Computed values

compound, space group, method, result
Ti₃Mo₃CN₅, P3m1, MACE-MPA-0 (machine-learned potential), unit cell volume 119.7 Å³; number of formula units Z 1; volume per atom 9.973 Å³
CoGaAl₂O₆, R3, PBE+U, "unit-cell volume (hexagonal axes, 30 atoms) 272.7 Å³; volume per atom 9.090 Å³"
CaCd₂P₂, P3̄m1, r2SCAN+D3(BJ), unit cell volume 109.9 Å³; number of formula units Z 1
Ca₂RuCoSn₄, Pm, MACE-MPA-0 (machine-learned potential), unit-cell volume 175.2 Å³; number of atoms in the cell 8
AlSe, P6₃mc, PET-MAD-S 1.6+D3(BJ) (machine-learned potential), unit cell volume (Z = 8) 398.2 Å³
WNi₂Co, Ama2, PBEsol, cell volume V (16 atoms) 182.1 Å³
PrRu₂Be₃, P6/mmm, PBE, unit cell volume 86.22 Å³; number of formula units Z 1
In₂AlN₃, I4̄m2, PBEsol, unit cell volume (Z = 2) 163.4 Å³
NiAl6, R-3m, EAM (force field), "cell volume V (hexagonal axes, Z = 3) 319.2 Å³"
Cs2Rb3NpO6, C2/m, r2SCAN, unit cell volume 531.8 Å³; number of formula units Z 2
SrMgH4, Cmc21, PBEsol, unit cell volume (24 atoms) 288.9 Å³
Na₂LiSb, P6₃/mmc, B1WC, unit-cell volume (8 atoms) 203.8 Å³
R-phase BiFeO₃, -, PBE, "cell volume V (hexagonal axes, Z = 6) 383.2 Å³"
HfNiGe, Pnma, r2SCAN, volume of the conventional unit cell 181.6 Å³; number of atoms in the cell 12
InPS₄, I4̄, PBE, unit cell volume 312.8 Å³; number of formula units Z 2
K2NiF4-type Ca₂SiO₄, I4/mmm, r2SCAN, volume of the conventional unit cell 148.9 Å³; number of formula units Z 2
SiGe₃O₈, P1, PBEsol, unit-cell volume 201.0 Å³; number of formula units Z 1
TaNb₂S₂Se₄, P3m1, LDA, conventional cell volume 176.0 Å³; number of formula units Z 1
Bi₂Sn₃I₆, P3̄m1, r2SCAN+rVV10, unit cell volume 439.7 Å³; number of atoms in the cell 11; volume per atom 39.97 Å³
Ge₂Ga₂Se₅, R3m, r2SCAN+rVV10, cell volume (hexagonal axes) 605.3 Å³; number of atoms in the cell 27
Rb2B3C22, P-62m, r2SCAN, unit-cell volume (Z = 2) 802.4 Å³
Fe15Rh, Pm-3m, r2SCAN, unit-cell volume 190.9 Å³; number of formula units Z 1
Mg₂Ir₂P, P4/mbm, r2SCAN, unit cell volume (Z = 2) 160.1 Å³; volume per atom 16.01 Å³
BaSrZn, F-43m, PET-MAD-S 1.6 (machine-learned potential), unit cell volume (12 atoms) 502.7 Å³
HfSn₂Te₆, C2/m, r2SCAN+D3(BJ), conventional cell volume 580.0 Å³; number of atoms in the cell 18
Cu₂Au₆Ge, C2/m, r2SCAN, volume of the unit cell (Z = 2) 292.1 Å³; volume per atom 16.23 Å³
Ba₂Sr₂InGa₃Al₄, I4mm, HSE06, unit cell volume 661.8 Å³; number of formula units Z 2; volume per atom 27.57 Å³
Zr₅Pb₃, P6₃/mcm, HSE06, unit cell volume 373.3 Å³; number of atoms in the cell 16
AgBiS₂, R3̄m, PBE, "cell volume V (hexagonal axes, Z = 3) 271.5 Å³; volume per atom 22.63 Å³"
AuFeSe₂, Amm2, PBE, unit cell volume (24 atoms) 571.9 Å³
Pb₂CdF₆, P31c, r2SCAN, unit cell volume 269.3 Å³; number of formula units Z 2; volume per atom 14.96 Å³
Sn2PtS6, C2/m, rVV10, unit cell volume (18 atoms) 397.9 Å³